First-principles data

BaGaMg₃ (space group #11) by r2SCAN => unit cell volume (Z = 2) 277.5 Å³
Ba₂S₄Sn (space group #14) by r2SCAN => unit cell volume 822.1 Å³, number of atoms in the cell 28
BiHfKO₆Sr (space group #216) by r2SCAN => unit cell volume 565.2 Å³, number of atoms in the cell 40
AlGa₂Sr₄ (space group #166) by BEEF-vdW => unit cell volume (hexagonal axes, 21 atoms) 727.4 Å³
C14 Laves phase Fe₂Ta by SevenNet-l3i5 (machine-learned potential) => unit cell volume (Z = 4) 153.5 Å³
Ge₃HgPb₂Te₆ (space group #12) by PET-OMAD-S (machine-learned potential) => unit cell volume 681.9 Å³, number of atoms in the cell 24
nickel(II) metavanadate (space group #65) by PBEsol (remark: doubtful) => unit cell volume (Z = 4) 339.6 Å³
AgAuCdO₄ (space group #2) by r2SCAN => unit cell volume 176.6 Å³, number of atoms in the cell 14, volume per atom 12.61 Å³